Calculated properties

With r2SCAN+rVV10, we obtain for Pd3PtAs8 (R-3, #148) a conventional cell volume (hexagonal axes, Z = 3) of 648.4 Å³.